Calculated properties

- O3-LiMoO2: r²SCAN unit cell volume (hexagonal axes) 106.6 Å³, number of atoms in the cell 12, volume per atom 8.887 Å³
- tetragonal yttrium ruthenium aluminum silicide (YRu2AlSi) (space group I4mm, #107): r²SCAN unit cell volume 173.0 Å³, number of formula units Z 2, volume per atom 17.30 Å³
- orthorhombic Mg4MnSe2Te3 (space group Imm2, #44): AM05 (remark: not the ground state) unit cell volume 611.0 Å³, number of formula units Z 2
- tetragonal Y-Zr-Pd compound YZrPd6 (space group P4/mmm, #123): r²SCAN unit cell volume 132.3 Å³, number of formula units Z 1
- cubic lithium tantalum ruthenium silicide (LiTaRuSi) (space group F-43m, #216): HSE06 unit cell volume 214.3 Å³, number of formula units Z 4
- Ra2LaPaO6 (space group Fm-3m): HSE06 unit cell volume (40 atoms) 747.6 Å³, volume per atom 18.69 Å³
- monoclinic cesium strontium hafnium oxide (Cs2SrHfO4) (space group Pc, #7): r²SCAN unit cell volume (16 atoms) 391.5 Å³
- WMoSi2C4 (space group P3m1): r²SCAN unit cell volume 91.89 Å³, number of atoms in the cell 8
- hexagonal Zr-Au-Ga compound ZrAuGa (space group P-6m2, #187): r²SCAN unit cell volume (Z = 2) 111.0 Å³, volume per atom 18.50 Å³
- CaC4O4 (space group I41/amd): HSE06 unit cell volume (Z = 4) 493.0 Å³, volume per atom 13.69 Å³
- monoclinic rubidium lithium erbium chloride (RbLiErCl5) (space group C2/c, #15): r2SCAN+rVV10 unit cell volume 917.1 Å³, number of formula units Z 4, volume per atom 28.66 Å³
- tetragonal silver copper tantalum telluride (AgCu2TaTe4) (space group P-42m, #111): r2SCAN+D3 unit cell volume (8 atoms) 220.4 Å³
- triclinic PbHg2MgTe3S (space group P1, #1): r²SCAN unit cell volume 268.5 Å³, number of atoms in the cell 8
- monoclinic Al-Ni compound AlNi5 (space group C2/m, #12): MACE-MPA-0 (machine-learned potential) unit cell volume (Z = 2) 134.1 Å³
- CrNbS4 (space group P-6m2): rVV10 (remark: doubtful) unit cell volume (6 atoms) 110.2 Å³, volume per atom 18.36 Å³
- rocksalt TiN: CHGNet 0.3.0 (machine-learned potential) unit cell volume (Z = 4) 76.64 Å³
- rhombohedral mercury tin sulfide (HgSnS2) (space group R-3m, #166): r²SCAN unit cell volume (hexagonal axes, 24 atoms) 542.1 Å³
- rock-salt ZnTe (space group Fm-3m): PBE unit cell volume 192.2 Å³, number of atoms in the cell 8
- orthorhombic sodium niobium oxide (NaNbO3) (space group Pnma, #62): PBE unit cell volume 241.6 Å³, number of atoms in the cell 20
- Ti3C2Sn MAX phase (space group P6_3/mmc, #194): PET-OMat-S (machine-learned potential) unit cell volume 160.7 Å³, number of formula units Z 2
- trigonal ScCsSe2O8 (space group P-3m1, #164): GAM unit cell volume 235.1 Å³, number of atoms in the cell 12, volume per atom 19.60 Å³
- ilmenite-type ZnGeO3 (space group R-3, #148): HSE06 unit cell volume (hexagonal axes, 30 atoms) 297.5 Å³
- orthorhombic radium niobium oxide (Ra5Nb5O17) (space group Immm, #71): r²SCAN unit cell volume (54 atoms) 808.4 Å³
- tetragonal silver iron arsenide (AgFeAs) (space group P4/nmm, #129): PBE unit cell volume 93.47 Å³, number of formula units Z 2
- In4GaAlAs6 (space group Cm): PBEsol unit cell volume 632.0 Å³, number of formula units Z 2, volume per atom 26.33 Å³
- β-KrF2: BEEF-vdW unit cell volume (Z = 2) 133.5 Å³
- Ti6Co5Ir (space group Immm): PBEsol unit cell volume (24 atoms) 314.7 Å³
- LiZr2N3 (space group R3m): r²SCAN unit cell volume (hexagonal axes) 223.0 Å³, number of atoms in the cell 18
- RbSnSb (space group R3m): r²SCAN unit cell volume (hexagonal axes, 9 atoms) 354.2 Å³, volume per atom 39.36 Å³
- tetragonal yttrium scandium aluminum nitride (Y3Sc2Al2N7) (space group I4/mmm, #139): PBEsol unit cell volume (Z = 2) 337.9 Å³
- monoclinic manganese lead silicide (Mn10PbSi) (space group C2/m, #12): PBEsol (remark: doubtful) unit cell volume (Z = 2) 282.6 Å³
- hexagonal Ba-Ag-Bi compound BaAgBi (space group P6_3/mmc, #194): MACE-MPA-0 (machine-learned potential) unit cell volume 201.9 Å³, number of formula units Z 2